Simulation summary

rhombohedral SrGe(BO3)2 in R-3 / r²SCAN / volume of the unit cell (hexagonal axes): 325.5 Å³ / number of formula units Z: 3
monoclinic ZrTiTe4 in P2/m / DFT-LDA / volume of the unit cell: 161.8 Å³ / number of formula units Z: 1
monoclinic InSbSe in C2/m / r2SCAN+rVV10 / volume of the unit cell (12 atoms): 342.0 Å³
rhombohedral zirconium nitride bromide in R-3m / HSE06+D3 / volume of the unit cell (hexagonal axes): 322.7 Å³ / number of atoms in the cell: 18 / volume per atom: 17.93 Å³
orthorhombic AgPbMgF5 in Pbcn / r²SCAN / unit-cell volume: 854.4 Å³ / number of atoms in the cell: 64
tetragonal CrNbF6 in I4/mmm / r2SCAN+U / volume of the unit cell (Z = 2): 275.0 Å³ / volume per atom: 17.19 Å³
CaGa2O4 in Pna21 / HSE / cell volume (56 atoms): 737.5 Å³
tetragonal In5N2As3 in I-4m2 / GGA-PBEsol / cell volume V (Z = 2): 444.2 Å³
trigonal Cu2CdSnO4 in P-3m1 / GGA-PBEsol / unit cell volume: 115.8 Å³ / number of atoms in the cell: 8
monoclinic Si7C in Cm / r²SCAN / cell volume V: 277.7 Å³ / number of atoms in the cell: 16
Sc4PdAg in Cmmm / HSE / unit cell volume (Z = 2): 258.9 Å³ / volume per atom: 21.57 Å³
CaZn(CN)4 in P4/nbm / r²SCAN / unit-cell volume (20 atoms): 314.6 Å³
Hf3Ru4Zn in R-3m / GGA-PBEsol / conventional cell volume (hexagonal axes, Z = 3): 376.1 Å³
orthorhombic CuSi2N3 in Cmc21 / r2SCAN+rVV10 / unit cell volume (24 atoms): 235.4 Å³
orthorhombic SrPb3Se4 in Cmmm / r²SCAN / unit cell volume: 478.7 Å³ / number of atoms in the cell: 16 / volume per atom: 29.92 Å³
monoclinic MgBi2O6 in C2/m / r2SCAN+D3(BJ) / unit-cell volume (Z = 2): 242.2 Å³